Calculated properties

With r2SCAN+rVV10 with HSE06 band edges, we obtain for interstitial H (H_i) in Mg4SnSe6 (space group Cc, #9) a (1+/1-) defect level above the top of the valence band of 1.79 eV and a (1+/1-) defect level below the bottom of the conduction band of 0.89 eV.
With r2SCAN, we obtain for TlAgF5 (space group Immm, #71) a net spin moment of 0.00 μB per atom.
Calculations on elpasolite Rb2KYF6 (space group Fm-3m, #225) with r2SCAN yield a ΔHf of -3.55 eV/atom.
Calculations on Sr3Cr2O6 (space group I4/mmm, #139) with BEEF-vdW (remark: doubtful: it includes the strain energy of another functional's geometry) yield a ΔHf of -2.51 eV/atom.
Calculations on CuZnGaSe3 (space group Cc, #9) with PBEsol yield a relative energy vs. the Cm ordering with 71% heteroatomic pairs of -1.243 meV atom⁻¹.
Calculations on AgB (space group P-3m1, #164) with r2SCAN yield a theoretical energy gap of 0.00 eV.
Calculations on the vacancy–vacancy complex (VO–VZr) in m-ZrO2 with PBE0 (remark: the host may rearrange around v_O–v_Zr(+1); the host may rearrange around v_O–v_Zr(0)) yield a (1+/0) defect level above the top of the valence band of 1.92 eV.
With r2SCAN+U, we obtain for Sr2MnGaO5 (space group Ima2) a C44 of 67.3 GPa, a C55 of 66.6 GPa and a C66 of 71.2 GPa.
With r2SCAN shifted to the HSE06 gap, we obtain for ordered NaGe0.5Si0.5S2 (space group Pmn2_1, #31) a refractive index na at 589 nm of 2.80, a RI at 589 nm (along b) of 2.21 and a refractive index nc at 589 nm of 2.31.
Calculations on Ni4N (space group Pm-3m) (+1.2% biaxial strain in the (001) plane) with PBEsol+DMFT yield a maximum dynamically screened moment of a d shell in the paramagnetic state of 0.807 μB and a largest instantaneous d-shell magnetic moment of 1.073 μB.
With MACE-MPA-0 (machine-learned potential), we obtain for Ta2NbAsP2 (space group Amm2, #38) (remark: without LO-TO splitting) a highest-frequency Γ mode without LO–TO splitting of 291 1/cm.
With PBEsol, we obtain for TaMoSe4 (space group Pmma, #51) (remark: doubtful: it includes the strain energy of another functional's geometry) a ΔHf of -0.76 eV/atom.
Calculations on CoPt (space group Cm, #8) with r2SCAN yield a cobalt 3d density of states at the Fermi energy per eV per cobalt atom of 0.89 and a platinum 5d density of states at the Fermi energy per eV per platinum atom of 0.36.
With r2SCAN, we obtain for NaYb(BH4)4 (space group C2/c, #15) a modulus of elasticity in shear of 3.9 GPa, an E-modulus of 10.1 GPa, a Poisson ratio (ν) of 0.28, a volumetric mass density of 1.91 g/cm3, a bulk modulus of elasticity of 7.0 GPa and a universal anisotropic index of 1.7.
Calculations on KScF4 (space group C2/m, #12) with r2SCAN yield an effective mass of electrons along the crystallographic b axis of 1.4 m0.
Calculations on Cu vacancy in CaCu2S2 (space group P-3m1) with HSE06 yield a (0/1-) defect level above the top of the valence band of 0.07 eV and a (0/1-) defect level below the bottom of the conduction band of 2.35 eV.
With HSE06, we obtain for Mn7Sn(PO4)12 (space group P1) a theoretical energy gap of 0.42 eV.
With r2SCAN, we obtain for BiMgO2F (space group P2_1/m, #11) a modulus of elasticity in shear of 29.0 GPa, an E-modulus of 72.0 GPa, a Poisson ratio (ν) of 0.24, a volumetric mass density of 6.42 g/cm3, a bulk modulus of elasticity of 26.6 GPa and a universal anisotropic index of 5.9.
With r2SCAN, we obtain for Sc10Ge6C (space group P-31m, #162) a bare Drude plasma energy of 1.81 eV, a lowest unscreened intraband plasma energy over electric-field directions of 1.59 eV, a lowest plasmon energy of 15.82 eV, a solar absorptivity of the opaque material of 52 %, a T_vis of a 10 nm film of 27 % and a width of the photon-energy range with hyperbolic dispersion of 0.00 eV.
With r2SCAN+rVV10, we obtain for La2GaAs (space group Cmcm, #63) an abs(CQ) for As of 8.55 MHz and a highest zero-field quadrupole resonance frequency of the As nuclei of 4.39 MHz.
Calculations on CaHgO2 (space group R-3m, #166) (temperature: 300, grain: 20) with r2SCAN yield a c-axis κ_lat at 300 K from first-principles Boltzmann transport (r²SCAN) of 19.51 W m⁻¹ K⁻¹.
Calculations on CaMo2Ge2C (space group P4/mmm, #123) with r2SCAN yield a reflectance dip wavelength of 440 nm and a reflectivity at the bottom of the spectral dip of 44 %.
Calculations on Ru2FeSn (space group Fm-3m) with r2SCAN yield a σ_abs/V for a small spherical nanoparticle in water at λ = 400–700 nm of 11 μm²/μm³ and a σ_abs/V for a small spherical nanoparticle in water at λ = 700–1350 nm of 4.4 μm²/μm³.
Calculations on ordered Cd0.6Hg0.4S0.8Te0.2 (space group Imm2, #44) with Stillinger-Weber (force field) yield a lowest q = 0 optical phonon frequency ν_opt (minus sign if imaginary) of 44.27 1/cm.